Zn5InTe (P4/mmm) by r²SCAN => unit-cell volume 136.2 Å³, number of atoms in the cell 7
Ca2AsN (I4/mmm, #139) by r²SCAN => cell volume (16 atoms) 345.1 Å³
Ba6BiSb2Br3 (C2/m) by r²SCAN+rVV10 => volume of the conventional unit cell 1003 Å³, number of atoms in the cell 24
Ti2Ir2In (P4/mbm, #127) by GGA-PBEsol => cell volume (10 atoms) 162.0 Å³
Y2Mg3P4 (P2/m) by r²SCAN+rVV10 => volume of the conventional unit cell (18 atoms) 379.8 Å³
In5Sb (P6/mmm, #191) by r²SCAN+rVV10 => unit cell volume (6 atoms) 159.8 Å³, volume per atom 26.64 Å³
LiBa4MnWTeO12 (P-3m1, #164) by r²SCAN+U => volume of the unit cell 563.2 Å³, number of atoms in the cell 40, volume per atom 14.08 Å³
cubic perovskite BaZrO3 by HSEsol => unit cell volume 72.05 Å³, number of atoms in the cell 5
YGaSn (P-62m, #189) by GGA-PBEsol => unit-cell volume 203.0 Å³, number of formula units Z 3
VCuI2F (C2/m, #12) by SevenNet-l3i5 (machine-learned potential) => unit-cell volume 239.3 Å³, number of formula units Z 2
Na2ScF5 (Cmcm) by r²SCAN => volume of the conventional unit cell (32 atoms) 497.6 Å³
YInO3 (P63cm) by r²SCAN => cell volume (Z = 6) 420.3 Å³
Mg3Al (Fm-3m, #225) by GGA-PBEsol => unit cell volume 328.2 Å³, number of formula units Z 4, volume per atom 20.51 Å³
NbRuN2 (P-6, #174) by PET-OMat-S (machine-learned potential) => volume of the unit cell 134.5 Å³, number of atoms in the cell 12
Zr4GaGeC2 (P-6m2, #187) by r²SCAN => unit-cell volume (Z = 1) 134.2 Å³
Hf2NS (Pmm2, #25) by GGA-PBE => cell volume V (Z = 1) 59.09 Å³
Gd3NbO7 (Pc, #7) by r²SCAN => unit cell volume 309.8 Å³, number of atoms in the cell 22
SrAu2SnSe4 (I222, #23) by GGA-PBEsol => unit cell volume 432.7 Å³, number of formula units Z 2, volume per atom 27.04 Å³
Ti2PtZn (P4mm, #99) by revPBE => volume of the unit cell 64.00 Å³, number of formula units Z 1, volume per atom 16.00 Å³
Y3Pd4 (R-3, #148) by r²SCAN => unit cell volume (hexagonal axes) 864.4 Å³, number of atoms in the cell 42, volume per atom 20.58 Å³
In2AlAs2Sb (I-4m2, #119) by GGA-PBEsol => unit cell volume 338.7 Å³, number of formula units Z 2
Y3LuCu4C4 (I-42m, #121) by HSE => unit cell volume 377.5 Å³, number of formula units Z 2
MgAg6Zn8 (R-3) by r²SCAN => volume of the conventional unit cell (hexagonal axes) 746.5 Å³, number of atoms in the cell 45
HfCrCo (Amm2) by r²SCAN => volume of the unit cell 349.9 Å³, number of formula units Z 8